DFT results

Calculations on S3 Sn1 Zr1 (No. 62) with revPBE (remark: it relaxed far from the starting structure; the highest of several in any direction) yield a long-wavelength LO phonon frequency ω_LO of 317 1/cm.

Calculations on Ge1 Li2 O3 (No. 36) with LDA (remark: the highest of several in any direction) yield a long-wavelength LO phonon frequency ω_LO of 899 1/cm.

Calculations on M-type hexaferrite SrFe12O19 with r²SCAN+D3 (remark: D3 may have made this false; the highest of several in any direction; with HSE06's ε∞) yield a long-wavelength LO phonon frequency ω_LO of 739 1/cm.